- Ba3Sr2In2Se6 (space group R-3m): DFT (r2SCAN) cell volume (hexagonal axes, 39 atoms) 1285 Å³
- La6ScIn2 (space group C2/m): DFT (r2SCAN) cell volume 593.5 Å³, number of formula units Z 2
- Hf2Rh (space group P-3m1): SevenNet-l3i5 (machine-learned potential) cell volume (Z = 2) 113.7 Å³
- InGa2Te3 (space group C2/m): r2SCANh cell volume 813.1 Å³, number of atoms in the cell 24, volume per atom 33.88 Å³